Formula & Space group & Functional & Remark & Result \\
\hline
SrCrSi2O6 & #2 & r2SCAN+rVV10 & - & total spin moment per formula unit 0.00 μB \\
CsGdSe2 & #166 & HISS & other calculations of this phase find no net moment & net magnetic moment 7.0 μB/formula unit \\
RbBaF3 & Pnma & DFT-r2SCAN & - & total spin moment per formula unit 0.00 μB \\
BaVSe2H & #123 & N12 & not the ground state & net moment per formula unit 0.00 μB \\
Li2CoGaF7 & #74 & PBE+U & another spin order may be lower & magnetic moment per formula unit 3.00 μB \\
Mo2SeI2 & #1 & DFT-r2SCAN & - & net magnetic moment 0.00 μB/formula unit \\
MgMnVTe3 & #38 & DFT-r2SCAN & - & magnetic moment 0.00 μB/formula unit \\
NiAs & #63 & DFT-r2SCAN & - & magnetic moment 0.00 μB/formula unit \\